Crystal  Space group  Functional  Holes' distance to the next band at their edge [eV]
cristobalite-like GeSe₂  I4̄2d  a calculation of effective masses (r2SCAN on HSE06+D3's structure, without spin-orbit coupling)  0.29
BeGaSiN3  Cc  a calculation of effective masses (r2SCAN on HSE06's structure, without spin-orbit coupling)  0.01